DFT results

Formula	Space group	Method	Share of polar phonons in the pure crystal's scattering of holes at 600 K [%]	Ratio of the best axis's peak power factor with holes at 600 K by AMSET to the worst axis's at that doping	Peak power factor with holes at 600 K by AMSET along the best axis [μW/(cm K²)]	Conductivity with 10¹⁹ holes per cm³ at 600 K by AMSET [S/cm]	Mobility with 10¹⁹ holes per cm³ at 600 K by AMSET [cm²/(V s)]
MgCdTeSe	R3m	AMSET without the carriers' screening of phonons (r2SCAN's bands fitted to HSE06's, with spin-orbit coupling)	94	96.6	9.1	36	22
orthorhombic Cd4Te3Se	Pmm2	AMSET without the carriers' screening of phonons (r2SCAN's bands fitted to HSE06's, with spin-orbit coupling)	93	1.9	10.9	24	15
2H-AgGaO2	P63/mmc	AMSET without the carriers' screening of phonons (r2SCAN's bands fitted to HSE06's, with spin-orbit coupling)	79	1.1	20.3	5	3